Calculated properties

crystal, space group, theory, remark, result
orthorhombic Cu14ZnGe, Amm2, r²SCAN, -, conventional cell volume (32 atoms) 377.6 Å³
In4PbGe3Te4, Pm, r²SCAN+rVV10, -, conventional cell volume (Z = 1) 392.6 Å³; volume per atom 32.72 Å³
NiAs-type CrSb, P6_3/mmc, MACE-MPA-0 (machine-learned potential), -, conventional cell volume (4 atoms) 84.93 Å³; volume per atom 21.23 Å³
hexagonal NpI3, P6_3/m, PET-OMat-S (machine-learned potential), not the ground state, conventional cell volume (8 atoms) 316.4 Å³